Computed values

| Formula | Method | Remark | Result | expt. |
|---|---|---|---|---|
| monoclinic Nb₆C₅ (110) deposited on tetragonal Sr₂ZnN₂ (001) | r2SCAN+rVV10 with HSE06 band edges | this method failed a lab check: a barrier's change between two metals on one substrate | n-type barrier height 0.15 eV; p-type barrier height 1.47 eV | - |
| body-centered tetragonal In (001) deposited on hexagonal AlN (112̄0) | r2SCAN+rVV10 with HSE06 band edges | this method failed a lab check: a barrier's change between two metals on one substrate | n-type barrier height 2.43 eV; p-type barrier height 3.22 eV | - |
| Cr on InAs (110) | r2SCAN with HSE06 band edges | this method failed a lab check: a barrier's change between two contacts on one III–V crystal; this method failed a lab check: a barrier's change between two nitrides or other such compounds on Si or Ge | n-type barrier height -0.653 eV; p-type barrier height 0.902 eV | - |
| P63/mmc Hf3Al3C5(0001) on R-3m CuInO2(11-20) | r2SCAN+rVV10 with HSE06 band edges | this method failed a lab check: a barrier's change between two metals on one substrate | n-type barrier height -0.00369 eV; p-type barrier height 1.69 eV | - |
| NiSi on Si (111) | r2SCAN with HSE06 band edges | this method failed its lab check | n-type barrier height 0.60 eV; p-type barrier height 0.52 eV | NiSi on Si: Schottky barrier for electrons = 0.65 eV ((100) face, n-type Si, polycrystalline silicide), Schottky barrier for holes = 0.4 eV (p-type Si, optical barrier) |
| monoclinic Pt₃Si (110) deposited on hexagonal CaIn₂P₂ (0001) | r2SCAN+rVV10 with HSE06 band edges | this method failed a lab check: a barrier's change between two metals on one substrate | n-type barrier height 1.32 eV; p-type barrier height -0.178 eV | - |
| Au on CdSe(000-1) | r2SCAN with HSE06 band edges | this method failed a lab check: a barrier's change between two contacts on one III–V crystal; this method failed a lab check: a barrier's change between two nitrides or other such compounds on Si or Ge | n-type barrier height 0.0393 eV; p-type barrier height 1.38 eV | Au on CdSe: Schottky barrier for electrons = 0.49 eV (vacuum-cleaved, photoresponse) |
| corundum-type Al₂O₃ (112̄0)/V (110) interface | r2SCAN+rVV10 with HSE06 band edges | - | n-type barrier height 2.71 eV | - |
| Cr (110)/1L-MoSSe (S side down) junction | r2SCAN+rVV10 with HSE06 band edges | this method failed a lab check: a barrier's change between two contacts, against spectra | n-type barrier height 0.74 eV; p-type barrier height 1.207 eV | - |
| hexagonal Nb₂GaC (0001) deposited on hexagonal ZnO (101̄0) | r2SCAN+rVV10 with HSE06 band edges | this method failed a lab check: a barrier's change between two metals on one substrate | n-type barrier height -0.04 eV; p-type barrier height 2.56 eV | - |
| P6/mmm ThIr5(0001) on R-3 ZnTiO3(0001) | r2SCAN+rVV10 with HSE06 band edges | this method failed a lab check: a barrier's change between two metals on one substrate | n-type barrier height 0.97 eV; p-type barrier height 3.80 eV | - |
| ZrSi₂ on Si (110), with segregated Sb | r2SCAN with HSE06 band edges | this method failed its lab check | n-type barrier height 0.35 eV; p-type barrier height 0.77 eV | - |